First-principles data

[r2SCAN] rhombohedral CdPoO3 (R3c): volume of the unit cell (hexagonal axes) = 449.7 Å³, number of atoms in the cell = 30
[BLYP] Heusler SnMnCo2: conventional cell volume (16 atoms) = 225.1 Å³, volume per atom = 14.07 Å³
[MS2] tetragonal Ga2SrB2N (I4/mmm): unit cell volume = 161.0 Å³, number of atoms in the cell = 12, volume per atom = 13.41 Å³
[r2SCAN] LaIrGa6 (P4/mmm): unit-cell volume = 151.0 Å³, number of atoms in the cell = 8
[rev-vdW-DF2] orthorhombic Cr2S2ClI (Pmm2): volume of the unit cell = 135.0 Å³, number of formula units Z = 1
[PET-OMat-S (machine-learned potential)] Chevrel-phase PbMo6S8: unit cell volume (hexagonal axes, Z = 3) = 866.4 Å³, volume per atom = 19.25 Å³
[LDA] tetragonal SnCaO3 (P4/mbm): volume of the unit cell (10 atoms) = 121.0 Å³
[r2SCAN] hexagonal AlGaPd2Mg4 (P-6m2): conventional cell volume = 143.4 Å³, number of formula units Z = 1
[SG4] CeNiHg (P-62m): volume of the unit cell (Z = 3) = 177.5 Å³
[rev-vdW-DF2] GeBi2Te4 (R3m): unit cell volume (hexagonal axes, Z = 3) = 684.0 Å³, volume per atom = 32.57 Å³
[r2SCAN+rVV10] trigonal SnZnBeAs2Po (P3m1): unit cell volume = 149.7 Å³, number of atoms in the cell = 6
[PBEsol] monoclinic InSbOF5 (C2/m): volume of the conventional unit cell = 507.1 Å³, number of atoms in the cell = 32, volume per atom = 15.85 Å³
[r2SCAN+U] rhombohedral Ni5SbP6O24 (R3): cell volume (hexagonal axes) = 1287 Å³, number of formula units Z = 3, volume per atom = 11.92 Å³
[HSE06+D3] triclinic C8H6Br4 (P-1): cell volume V (Z = 1) = 278.1 Å³
[PET-OMat-S (machine-learned potential)] Al5P3As2 (R3m): unit-cell volume (hexagonal axes) = 657.2 Å³, number of atoms in the cell = 30
[PET-OMat-S (machine-learned potential)] rhombohedral Zn3Hg2Pb2Te7 (R3m): volume of the conventional unit cell (hexagonal axes) = 1530 Å³, number of atoms in the cell = 42, volume per atom = 36.44 Å³
[LDA] orthorhombic Zn3CaS2Se2 (Amm2): volume of the unit cell = 340.9 Å³, number of formula units Z = 2
[Stillinger-Weber (force field)] rhombohedral Hg4Cd4TeS3Se4 (R3m): conventional cell volume (hexagonal axes, 48 atoms) = 1320 Å³, volume per atom = 27.50 Å³
[PET-OMat-S (machine-learned potential)] cubic Ti4CN3 (Pm-3m): unit cell volume = 77.99 Å³, number of atoms in the cell = 8
[PET-OMat-S+D3(BJ) (machine-learned potential)] monoclinic Mg4Hg2S2Te3Se (Cm): volume of the unit cell (Z = 2) = 691.6 Å³
[PBEsol] layered RhLiO2 (R-3m): volume of the unit cell (hexagonal axes) = 111.8 Å³, number of formula units Z = 3
[r2SCAN] ScPb2BiO6 (Amm2): conventional cell volume = 291.9 Å³, number of atoms in the cell = 20
[r2SCAN] tetragonal CuLi4OF4 (P4/nmm): cell volume V (Z = 2) = 167.6 Å³, volume per atom = 8.380 Å³
[PBEsol] BaMgAsH (P3m1): cell volume (4 atoms) = 85.52 Å³, volume per atom = 21.38 Å³